Ta4NbWC2N4 (Imm2) / GGA-PBE / unit cell volume: 279.4 Å³ / number of atoms in the cell: 24 / volume per atom: 11.64 Å³
MgYCu2 (P63/mmc) / r²SCAN / unit cell volume: 148.1 Å³ / number of atoms in the cell: 8
nickel arsenide sulfide (Pmn2₁) / SevenNet-l3i5 (machine-learned potential) / volume of the unit cell (Z = 2): 95.60 Å³
GaBP₂ (Cm) / r²SCAN / unit-cell volume (24 atoms): 372.4 Å³
barium gold oxide Ba₂AuO₄ (I4/mmm) / HSE06 / unit cell volume: 227.3 Å³ / number of atoms in the cell: 14
intermetallic SrAgGa₃ (Fmm2) / r²SCAN / volume of the unit cell: 426.4 Å³ / number of atoms in the cell: 20
As₃Se₂ (R3̄m) / rev-vdW-DF2 / unit cell volume (hexagonal axes): 333.6 Å³ / number of formula units Z: 3 / volume per atom: 22.24 Å³
magnesium iridium silicide Mg₂IrSi₂ (P4/mbm) / GGA-PBEsol / volume of the unit cell (Z = 2): 159.9 Å³
zirconium aluminum carbide Zr₃Al₃C₅ (P6₃/mmc) / GGA-PBEsol / unit cell volume (22 atoms): 264.4 Å³ / volume per atom: 12.02 Å³
tantalum molybdenum carbide Ta₂Mo₂C₃ (Cm) / PET-OMat-S (machine-learned potential) / unit cell volume: 166.6 Å³ / number of formula units Z: 2
uranium ruthenium boride URuB₄ (Cmmm) / PET-MAD-S 1.6 (machine-learned potential) / unit cell volume: 238.1 Å³ / number of formula units Z: 4 / volume per atom: 9.923 Å³
Rh3In4 (R-3m) / r2SCAN+SOC / cell volume V (hexagonal axes, Z = 3): 384.2 Å³ / volume per atom: 18.30 Å³
intermetallic Hf₂TiFe₆Sn₃ (Immm) / HSE06 / volume of the conventional unit cell (24 atoms): 338.9 Å³
GeSi4C4Sn (Imm2) / MACE-MPA-0 (machine-learned potential) / cell volume (20 atoms): 267.6 Å³ / volume per atom: 13.38 Å³
intermetallic CaCu₆In₆ (Immm) / r²SCAN / volume of the unit cell: 456.0 Å³ / number of atoms in the cell: 26 / volume per atom: 17.54 Å³
InB₄N₅ (Imm2) / GFN1-xTB (tight binding) (remark: doubtful: it relaxed to a cell whose proportions differ from the given one's by over 8%) / conventional cell volume (20 atoms): 156.1 Å³